At the DFT (r2SCAN) level, VCaKO<sub>4</sub> (Cmcm) shows a phonon entropy S<sub>ph</sub>(50 K) of 11.2 J/(mol K), a phonon entropy S<sub>ph</sub>(100 K) of 42.7 J/(mol K), a phonon entropy S<sub>ph</sub>(200 K) of 106.4 J/(mol K), a phonon entropy S<sub>ph</sub>(298 K) of 156.8 J/(mol K), a phonon entropy S<sub>ph</sub>(600 K) of 261.1 J/(mol K) and a phonon entropy S<sub>ph</sub>(1000 K) of 345.8 J/(mol K). At the DFT (r2SCAN) level, rhombohedral PbCsF<sub>3</sub> shows a phonon entropy S<sub>ph</sub>(50 K) of 47.0 J/(mol K), a phonon entropy S<sub>ph</sub>(100 K) of 101.0 J/(mol K), a phonon entropy S<sub>ph</sub>(200 K) of 173.0 J/(mol K), a phonon entropy S<sub>ph</sub>(298 K) of 219.5 J/(mol K), a phonon entropy S<sub>ph</sub>(600 K) of 304.5 J/(mol K) and a phonon entropy S<sub>ph</sub>(1000 K) of 368.0 J/(mol K). At the DFT (r2SCAN) level, Bi<sub>6</sub>Sr<sub>4</sub>O<sub>19</sub> (I23) shows a phonon entropy S<sub>ph</sub>(50 K) of 78 J/(mol K), a phonon entropy S<sub>ph</sub>(100 K) of 223 J/(mol K), a phonon entropy S<sub>ph</sub>(200 K) of 487 J/(mol K), a phonon entropy S<sub>ph</sub>(298 K) of 702 J/(mol K), a phonon entropy S<sub>ph</sub>(600 K) of 1151 J/(mol K) and a phonon entropy S<sub>ph</sub>(1000 K) of 1505 J/(mol K). According to r2SCAN+rVV10, In<sub>3</sub>AsSe<sub>3</sub> (Pmn2<sub>1</sub>) has a phonon entropy S<sub>ph</sub>(50 K) of 55.3 J/(mol K), a phonon entropy S<sub>ph</sub>(100 K) of 123.2 J/(mol K), a phonon entropy S<sub>ph</sub>(200 K) of 222.6 J/(mol K), a phonon entropy S<sub>ph</sub>(298 K) of 287.7 J/(mol K), a phonon entropy S<sub>ph</sub>(600 K) of 407.4 J/(mol K) and a phonon entropy S<sub>ph</sub>(1000 K) of 495.6 J/(mol K). At the r2SCAN+rVV10 level, Sn<sub>3</sub>Ag<sub>2</sub>Te<sub>4</sub> (C2/m) shows a phonon entropy S<sub>ph</sub>(50 K) of 108.0 J/(mol K), a phonon entropy S<sub>ph</sub>(100 K) of 229.5 J/(mol K), a phonon entropy S<sub>ph</sub>(200 K) of 375.3 J/(mol K), a phonon entropy S<sub>ph</sub>(298 K) of 462.6 J/(mol K), a phonon entropy S<sub>ph</sub>(600 K) of 619.2 J/(mol K) and a phonon entropy S<sub>ph</sub>(1000 K) of 733.5 J/(mol K). At the r2SCAN+rVV10 level, Na2ZnSn2S6 (Fdd2) shows a phonon entropy S<sub>ph</sub>(50 K) of 53 J/(mol K), a phonon entropy S<sub>ph</sub>(100 K) of 135 J/(mol K), a phonon entropy S<sub>ph</sub>(200 K) of 271 J/(mol K), a phonon entropy S<sub>ph</sub>(298 K) of 367 J/(mol K), a phonon entropy S<sub>ph</sub>(600 K) of 550 J/(mol K) and a phonon entropy S<sub>ph</sub>(1000 K) of 688 J/(mol K). According to DFT (r2SCAN), SnS<sub>2</sub>O<sub>6</sub> (P2<sub>1</sub>/c) has a phonon entropy S<sub>ph</sub>(50 K) of 18.0 J/(mol K), a phonon entropy S<sub>ph</sub>(100 K) of 52.2 J/(mol K), a phonon entropy S<sub>ph</sub>(200 K) of 118.8 J/(mol K), a phonon entropy S<sub>ph</sub>(298 K) of 173.7 J/(mol K), a phonon entropy S<sub>ph</sub>(600 K) of 298.8 J/(mol K) and a phonon entropy S<sub>ph</sub>(1000 K) of 405.0 J/(mol K). At the DFT (r2SCAN) level, AlBaSiH (P3m1) shows a phonon entropy S<sub>ph</sub>(50 K) of 10.4 J/(mol K), a phonon entropy S<sub>ph</sub>(100 K) of 31.6 J/(mol K), a phonon entropy S<sub>ph</sub>(200 K) of 68.4 J/(mol K), a phonon entropy S<sub>ph</sub>(298 K) of 95.6 J/(mol K), a phonon entropy S<sub>ph</sub>(600 K) of 152.4 J/(mol K) and a phonon entropy S<sub>ph</sub>(1000 K) of 199.2 J/(mol K). Measurements on V2Mg2O7 (phase not stated) find a standard entropy of 200 J/(mol K) (298 K). At the DFT (r2SCAN) level, V<sub>2</sub>Mg<sub>2</sub>O<sub>7</sub> (C2/m) shows a phonon entropy S<sub>ph</sub>(50 K) of 13 J/(mol K), a phonon entropy S<sub>ph</sub>(100 K) of 47 J/(mol K), a phonon entropy S<sub>ph</sub>(200 K) of 129 J/(mol K), a phonon entropy S<sub>ph</sub>(298 K) of 200 J/(mol K), a phonon entropy S<sub>ph</sub>(600 K) of 359 J/(mol K) and a phonon entropy S<sub>ph</sub>(1000 K) of 491 J/(mol K). According to r2SCAN+U, CoLaTeO<sub>6</sub> (P312) has a phonon entropy S<sub>ph</sub>(50 K) of 11.7 J/(mol K), a phonon entropy S<sub>ph</sub>(100 K) of 40.5 J/(mol K), a phonon entropy S<sub>ph</sub>(200 K) of 102.6 J/(mol K), a phonon entropy S<sub>ph</sub>(298 K) of 160.2 J/(mol K), a phonon entropy S<sub>ph</sub>(600 K) of 291.6 J/(mol K) and a phonon entropy S<sub>ph</sub>(1000 K) of 399.6 J/(mol K). At the DFT (r2SCAN) level, L12 Rh<sub>3</sub>Ti shows a phonon entropy S<sub>ph</sub>(50 K) of 6.8 J/(mol K), a phonon entropy S<sub>ph</sub>(100 K) of 34.8 J/(mol K), a phonon entropy S<sub>ph</sub>(200 K) of 87.6 J/(mol K), a phonon entropy S<sub>ph</sub>(298 K) of 123.6 J/(mol K), a phonon entropy S<sub>ph</sub>(600 K) of 191.2 J/(mol K) and a phonon entropy S<sub>ph</sub>(1000 K) of 241.6 J/(mol K). At the r2SCAN+U level, Mn<sub>3</sub>Zn<sub>2</sub>O<sub>8</sub> (C2/m) shows a phonon entropy S<sub>ph</sub>(50 K) of 9 J/(mol K), a phonon entropy S<sub>ph</sub>(100 K) of 40 J/(mol K), a phonon entropy S<sub>ph</sub>(200 K) of 124 J/(mol K), a phonon entropy S<sub>ph</sub>(298 K) of 205 J/(mol K), a phonon entropy S<sub>ph</sub>(600 K) of 394 J/(mol K) and a phonon entropy S<sub>ph</sub>(1000 K) of 550 J/(mol K). As measured, VS (P63/mmc) has a standard entropy of 60.7 J/(mol K) (B8, 298 K). At the DFT (r2SCAN) level, VS (P63/mmc) shows a phonon entropy S<sub>ph</sub>(50 K) of 2.0 J/(mol K), a phonon entropy S<sub>ph</sub>(100 K) of 10.6 J/(mol K), a phonon entropy S<sub>ph</sub>(200 K) of 31.8 J/(mol K), a phonon entropy S<sub>ph</sub>(298 K) of 48.4 J/(mol K), a phonon entropy S<sub>ph</sub>(600 K) of 81.0 J/(mol K) and a phonon entropy S<sub>ph</sub>(1000 K) of 106.0 J/(mol K). According to DFT (r2SCAN), antifluorite Li<sub>2</sub>Te (Fm-3m) has a phonon entropy S<sub>ph</sub>(50 K) of 10.8 J/(mol K), a phonon entropy S<sub>ph</sub>(100 K) of 29.4 J/(mol K), a phonon entropy S<sub>ph</sub>(200 K) of 63.6 J/(mol K), a phonon entropy S<sub>ph</sub>(298 K) of 89.1 J/(mol K), a phonon entropy S<sub>ph</sub>(600 K) of 138.6 J/(mol K) and a phonon entropy S<sub>ph</sub>(1000 K) of 176.1 J/(mol K). According to DFT (r2SCAN), ScFe4Al8 (I4/mmm) has a phonon entropy S<sub>ph</sub>(50 K) of 9 J/(mol K), a phonon entropy S<sub>ph</sub>(100 K) of 57 J/(mol K), a phonon entropy S<sub>ph</sub>(200 K) of 188 J/(mol K), a phonon entropy S<sub>ph</sub>(298 K) of 294 J/(mol K), a phonon entropy S<sub>ph</sub>(600 K) of 504 J/(mol K) and a phonon entropy S<sub>ph</sub>(1000 K) of 667 J/(mol K). At the DFT (r2SCAN) level, VSr<sub>3</sub>O<sub>6</sub> (Cmc2<sub>1</sub>) shows a phonon entropy S<sub>ph</sub>(50 K) of 24 J/(mol K), a phonon entropy S<sub>ph</sub>(100 K) of 76 J/(mol K), a phonon entropy S<sub>ph</sub>(200 K) of 173 J/(mol K), a phonon entropy S<sub>ph</sub>(298 K) of 247 J/(mol K), a phonon entropy S<sub>ph</sub>(600 K) of 401 J/(mol K) and a phonon entropy S<sub>ph</sub>(1000 K) of 524 J/(mol K). At the r2SCAN+rVV10 level, MnBi<sub>2</sub>S<sub>4</sub> (Fd-3m) shows a phonon entropy S<sub>ph</sub>(50 K) of 41.3 J/(mol K), a phonon entropy S<sub>ph</sub>(100 K) of 100.8 J/(mol K), a phonon entropy S<sub>ph</sub>(200 K) of 195.3 J/(mol K), a phonon entropy S<sub>ph</sub>(298 K) of 259.0 J/(mol K), a phonon entropy S<sub>ph</sub>(600 K) of 376.6 J/(mol K) and a phonon entropy S<sub>ph</sub>(1000 K) of 465.5 J/(mol K). According to DFT (r2SCAN), Ru<sub>2</sub>BaO<sub>6</sub> (P-31m) has a phonon entropy S<sub>ph</sub>(50 K) of 19.8 J/(mol K), a phonon entropy S<sub>ph</sub>(100 K) of 55.8 J/(mol K), a phonon entropy S<sub>ph</sub>(200 K) of 126.9 J/(mol K), a phonon entropy S<sub>ph</sub>(298 K) of 188.1 J/(mol K), a phonon entropy S<sub>ph</sub>(600 K) of 323.1 J/(mol K) and a phonon entropy S<sub>ph</sub>(1000 K) of 432.9 J/(mol K). At the r2SCAN+U level, gadolinite (FeBe<sub>2</sub>Y<sub>2</sub>Si<sub>2</sub>O<sub>10</sub>) shows a phonon entropy S<sub>ph</sub>(50 K) of 8 J/(mol K), a phonon entropy S<sub>ph</sub>(100 K) of 44 J/(mol K), a phonon entropy S<sub>ph</sub>(200 K) of 146 J/(mol K), a phonon entropy S<sub>ph</sub>(298 K) of 241 J/(mol K), a phonon entropy S<sub>ph</sub>(600 K) of 473 J/(mol K) and a phonon entropy S<sub>ph</sub>(1000 K) of 672 J/(mol K). At the DFT (r2SCAN) level, GdGaO3 (Pnma) shows a phonon entropy S<sub>ph</sub>(50 K) of 6.5 J/(mol K), a phonon entropy S<sub>ph</sub>(100 K) of 25.0 J/(mol K), a phonon entropy S<sub>ph</sub>(200 K) of 66.5 J/(mol K), a phonon entropy S<sub>ph</sub>(298 K) of 102.0 J/(mol K), a phonon entropy S<sub>ph</sub>(600 K) of 178.5 J/(mol K) and a phonon entropy S<sub>ph</sub>(1000 K) of 240.0 J/(mol K). According to DFT (r2SCAN), Al<sub>2</sub>MnSeS<sub>3</sub> (P1) has a phonon entropy S<sub>ph</sub>(50 K) of 18.9 J/(mol K), a phonon entropy S<sub>ph</sub>(100 K) of 58.8 J/(mol K), a phonon entropy S<sub>ph</sub>(200 K) of 133.0 J/(mol K), a phonon entropy S<sub>ph</sub>(298 K) of 189.7 J/(mol K), a phonon entropy S<sub>ph</sub>(600 K) of 302.4 J/(mol K) and a phonon entropy S<sub>ph</sub>(1000 K) of 389.9 J/(mol K). According to DFT (r2SCAN), CuTi<sub>2</sub> (I4/mmm) has a phonon entropy S<sub>ph</sub>(50 K) of 6.9 J/(mol K), a phonon entropy S<sub>ph</sub>(100 K) of 26.7 J/(mol K), a phonon entropy S<sub>ph</sub>(200 K) of 64.2 J/(mol K), a phonon entropy S<sub>ph</sub>(298 K) of 90.9 J/(mol K), a phonon entropy S<sub>ph</sub>(600 K) of 141.0 J/(mol K) and a phonon entropy S<sub>ph</sub>(1000 K) of 178.8 J/(mol K). According to r2SCAN+U, CrLi<sub>2</sub>F<sub>6</sub> (P2<sub>1</sub>/c) has a phonon entropy S<sub>ph</sub>(50 K) of 9.0 J/(mol K), a phonon entropy S<sub>ph</sub>(100 K) of 39.6 J/(mol K), a phonon entropy S<sub>ph</sub>(200 K) of 114.3 J/(mol K), a phonon entropy S<sub>ph</sub>(298 K) of 180.0 J/(mol K), a phonon entropy S<sub>ph</sub>(600 K) of 317.7 J/(mol K) and a phonon entropy S<sub>ph</sub>(1000 K) of 428.4 J/(mol K). When VO2 (alpha, monoclinic, P21/c) is measured, the standard entropy is 51.5 J/(mol K) (298 K). According to r2SCAN+U, VO<sub>2</sub>(R) (VO2) has a phonon entropy S<sub>ph</sub>(50 K) of 1.5 J/(mol K), a phonon entropy S<sub>ph</sub>(100 K) of 8.7 J/(mol K), a phonon entropy S<sub>ph</sub>(200 K) of 29.4 J/(mol K), a phonon entropy S<sub>ph</sub>(298 K) of 49.2 J/(mol K), a phonon entropy S<sub>ph</sub>(600 K) of 93.6 J/(mol K) and a phonon entropy S<sub>ph</sub>(1000 K) of 129.9 J/(mol K). According to DFT (r2SCAN), NiTaB<sub>2</sub> (Pnma) has a phonon entropy S<sub>ph</sub>(50 K) of 3.2 J/(mol K), a phonon entropy S<sub>ph</sub>(100 K) of 16.0 J/(mol K), a phonon entropy S<sub>ph</sub>(200 K) of 44.8 J/(mol K), a phonon entropy S<sub>ph</sub>(298 K) of 70.0 J/(mol K), a phonon entropy S<sub>ph</sub>(600 K) of 128.0 J/(mol K) and a phonon entropy S<sub>ph</sub>(1000 K) of 176.0 J/(mol K). According to DFT (r2SCAN), KNa2P3O9 (P-1) has a phonon entropy S<sub>ph</sub>(50 K) of 27 J/(mol K), a phonon entropy S<sub>ph</sub>(100 K) of 87 J/(mol K), a phonon entropy S<sub>ph</sub>(200 K) of 201 J/(mol K), a phonon entropy S<sub>ph</sub>(298 K) of 292 J/(mol K), a phonon entropy S<sub>ph</sub>(600 K) of 496 J/(mol K) and a phonon entropy S<sub>ph</sub>(1000 K) of 670 J/(mol K). According to DFT (r2SCAN), Mg<sub>3</sub>PtO<sub>8</sub>B<sub>2</sub> (C2/m) has a phonon entropy S<sub>ph</sub>(50 K) of 6 J/(mol K), a phonon entropy S<sub>ph</sub>(100 K) of 29 J/(mol K), a phonon entropy S<sub>ph</sub>(200 K) of 108 J/(mol K), a phonon entropy S<sub>ph</sub>(298 K) of 185 J/(mol K), a phonon entropy S<sub>ph</sub>(600 K) of 371 J/(mol K) and a phonon entropy S<sub>ph</sub>(1000 K) of 533 J/(mol K). According to DFT (r2SCAN), Ru<sub>2</sub>B<sub>3</sub> (P6<sub>3</sub>/mmc) has a phonon entropy S<sub>ph</sub>(50 K) of 1.5 J/(mol K), a phonon entropy S<sub>ph</sub>(100 K) of 10.5 J/(mol K), a phonon entropy S<sub>ph</sub>(200 K) of 38.0 J/(mol K), a phonon entropy S<sub>ph</sub>(298 K) of 67.0 J/(mol K), a phonon entropy S<sub>ph</sub>(600 K) of 136.5 J/(mol K) and a phonon entropy S<sub>ph</sub>(1000 K) of 195.5 J/(mol K). At the DFT (r2SCAN) level, BaCo2Ge2 (I4/mmm) shows a phonon entropy S<sub>ph</sub>(50 K) of 21.0 J/(mol K), a phonon entropy S<sub>ph</sub>(100 K) of 63.0 J/(mol K), a phonon entropy S<sub>ph</sub>(200 K) of 130.0 J/(mol K), a phonon entropy S<sub>ph</sub>(298 K) of 175.5 J/(mol K), a phonon entropy S<sub>ph</sub>(600 K) of 260.0 J/(mol K) and a phonon entropy S<sub>ph</sub>(1000 K) of 323.0 J/(mol K). According to DFT (r2SCAN), BaPd2As2 (P4/mmm) has a phonon entropy S<sub>ph</sub>(50 K) of 37.5 J/(mol K), a phonon entropy S<sub>ph</sub>(100 K) of 93.0 J/(mol K), a phonon entropy S<sub>ph</sub>(200 K) of 168.0 J/(mol K), a phonon entropy S<sub>ph</sub>(298 K) of 215.5 J/(mol K), a phonon entropy S<sub>ph</sub>(600 K) of 301.5 J/(mol K) and a phonon entropy S<sub>ph</sub>(1000 K) of 365.0 J/(mol K). At the DFT (r2SCAN) level, Mg<sub>4</sub>P<sub>6</sub>N<sub>12</sub>Se (I-43m) shows a phonon entropy S<sub>ph</sub>(50 K) of 9 J/(mol K), a phonon entropy S<sub>ph</sub>(100 K) of 51 J/(mol K), a phonon entropy S<sub>ph</sub>(200 K) of 166 J/(mol K), a phonon entropy S<sub>ph</sub>(298 K) of 278 J/(mol K), a phonon entropy S<sub>ph</sub>(600 K) of 568 J/(mol K) and a phonon entropy S<sub>ph</sub>(1000 K) of 830 J/(mol K). At the r2SCAN+rVV10 level, Cu2ZnGeTe4 (I-4) shows a phonon entropy S<sub>ph</sub>(50 K) of 51.2 J/(mol K), a phonon entropy S<sub>ph</sub>(100 K) of 130.4 J/(mol K), a phonon entropy S<sub>ph</sub>(200 K) of 246.4 J/(mol K), a phonon entropy S<sub>ph</sub>(298 K) of 321.6 J/(mol K), a phonon entropy S<sub>ph</sub>(600 K) of 457.6 J/(mol K) and a phonon entropy S<sub>ph</sub>(1000 K) of 559.2 J/(mol K).